Calculated properties

[PBEsol] TiNbPt₃ (space group No. 107): unit cell volume = 153.3 Å³, number of formula units Z = 2, volume per atom = 15.33 Å³
[MS2] Al₂PAs (space group No. 115): unit cell volume = 86.79 Å³, number of formula units Z = 1